Calculated properties

inverse spinel nickel ferrite in Imma, no. 74 by HSE06 (on a learned potential's structures, which DFT didn't relax again where its forces were small, with any size correction from that potential's own relaxations, and in HSE06's lattice) (remark: here with no correction for the supercell's size) => V_O hopping barrier E_mig for the easiest percolating pathway at the HSE06 level 0.98 eV